Computed values

Q: What does r2SCAN+U give for AgCo2F6 (space group C2/m, No. 12)?
A: The magnetic moment is 0.00 μB per formula unit.

Task: estimate the v2-sregTM result for CsMo2O8V (space group P-3m1, No. 164) (remark: other calculations of this phase find no net moment).
Answer: magnetic moment 2.00 μB per formula unit

Task: estimate the r2SCAN+D4 result for ClIrTe (space group P2_13, No. 198).
Answer: magnetic moment 0.00 μB per formula unit

Q: What does DFT-r2SCAN give for CaLa2Sc (space group P4/mmm, No. 123)?
A: The magnetic moment is 0.6 μB per formula unit.

Task: estimate the r2SCAN+rVV10 result for BN5Sr2 (space group R-3m, No. 166).
Answer: magnetic moment 0.00 μB per formula unit

Q: What does r2SCAN+rVV10 give for GaNiS4Y (space group Pnma, No. 62)?
A: The magnetic moment is 0.00 μB per formula unit.

Q: What does r2SCAN+rVV10 give for Rb3Cu2Sn2Cl13 (space group Pmm2)?
A: The magnetic moment is 0.00 μB per formula unit.

Task: estimate the r2SCAN+SOC result for Hf2CrN (space group P63/mmc) (remark: not the ground state).
Answer: magnetic moment 2.50 μB per formula unit

Task: estimate the DFT-r2SCAN result for elpasolite-type F6GaK2Na (space group Fm-3m, No. 225).
Answer: magnetic moment 0.00 μB per formula unit

Q: What does PBE+U give for FeNi2O6Sb (space group P2_1/c, No. 14) (remark: another spin order may be lower)?
A: The magnetic moment is 1.0 μB per formula unit.

Q: What does r2SCAN+rVV10 give for C2CuN3 (space group Cmcm, No. 63)?
A: The magnetic moment is 0.00 μB per formula unit.

Q: What does DFT-r2SCAN give for Be2Co5P (space group I4/mmm, No. 139)?
A: The magnetic moment is 5.83 μB per formula unit.